| Compound | Space group | Case | Functional | Remark | Highest spin moment of any atom [Bohr magnetons] |
|---|---|---|---|---|---|
| PuPd2Si2 | I4/mmm | +1.6% biaxial strain in the (110) plane | DFT (PBEsol) | doubtful: the result may have an error that comes from the set-up or the analysis | 4.839 |
| Mn2CoO6 | C2/m, no. 12 | atomically thin sheet, 2 layers | r²SCAN+D3(BJ) | not the ground state | 2.688 |